Calculated properties

Cl8 In2 Sn1 U1 (space group P-1)
functional: r2SCAN+rVV10
in-plane hole effective mass: 13 m₀
valence-band density-of-states effective mass: 5.6 m₀
valence band effective density of states N<sub>v</sub> at 300 K: 3.3e+20 cm^-3
valence-band separation E<sub>v1</sub> − E<sub>v2</sub> within the VBM spin channel: 0.03 eV
absolute energy difference between the majority- and minority-spin VBMs: 0.29 eV